Computed values

* Ba₂CaSn₂N₂ (P2₁/m): r²SCAN total magnetic moment 0.00 μB per formula unit
* Co₂OSeI₂ (Pmm2): LDA (remark: another spin order may be lower) magnetic moment 1.77 μB per formula unit
* Li2MnO2 (Immm): r²SCAN total spin moment 0.00 μB per formula unit
* Cu₂MgSe₆ (Pnnm): r2SCAN+rVV10 net moment 0.00 μB/formula unit